First-principles data

Calculations on the (100) facet of cubic BaNbO3 with PET-MAD, on structures that it relaxed and DFT didn't (remark: on the BaO side of (100), with the saddle 1.09 eV below the gas) yield a dissociative adsorption barrier of gas-phase H2O (MLIP, on MLIP-relaxed structures) of 0.00 eV.